{"formula": "Sc3Ga2N5", "sg": "R-3m", "xc": "PBE", "conventional cell volume (hexagonal axes) [Å³]": 324.8, "number of atoms in the cell": 30, "volume per atom [Å³]": 10.83}
{"formula": "Ag₄Sn₂Se₃STe₂", "sg": "P1", "xc": "HSE06", "unit cell volume [Å³]": 352.9, "number of atoms in the cell": 12}
{"formula": "divanadium nitride", "sg": "P4₂/mnm", "xc": "r2SCAN", "cell volume (Z = 2) [Å³]": 63.36, "volume per atom [Å³]": 10.56}
{"formula": "Ti₄SnTe₈", "sg": "F-43m", "xc": "r2SCAN+rVV10", "conventional cell volume (Z = 4) [Å³]": 1489, "volume per atom [Å³]": 28.64}
{"formula": "Ni3Fe2S2", "sg": "R-3m", "xc": "PBEsol", "unit cell volume (hexagonal axes) [Å³]": 265.2, "number of formula units Z": 3, "volume per atom [Å³]": 12.63}
{"formula": "CuSrH₃", "sg": "Pm-3m", "xc": "PET-OMat-S (machine-learned potential)", "unit-cell volume (Z = 1) [Å³]": 53.27, "volume per atom [Å³]": 10.65}
{"formula": "CuGe₃Te₄", "sg": "Cmmm", "xc": "MACE-MPA-0 (machine-learned potential)", "volume of the unit cell [Å³]": 407.7, "number of formula units Z": 2, "volume per atom [Å³]": 25.48}
{"formula": "LaCo2AsN", "sg": "Cmcm", "xc": "r2SCAN", "unit cell volume [Å³]": 292.1, "number of atoms in the cell": 20, "volume per atom [Å³]": 14.61}
{"formula": "BiGaF6", "sg": "R-3", "xc": "PBEsol", "unit cell volume (hexagonal axes, Z = 3) [Å³]": 366.9, "volume per atom [Å³]": 15.29}
{"formula": "CuCl₃", "sg": "C2/m", "xc": "MACE-MPA-0+D3(BJ) (machine-learned potential)", "conventional cell volume (Z = 4) [Å³]": 353.4}
{"formula": "C₅₂H₃₂N₆", "sg": "P-1", "xc": "SevenNet-0+D3(BJ) (machine-learned potential)", "unit cell volume (90 atoms) [Å³]": 908.5, "volume per atom [Å³]": 10.09}
{"formula": "krypton", "sg": "P6₃/mmc", "xc": "rVV10", "volume of the conventional unit cell (2 atoms) [Å³]": 84.52}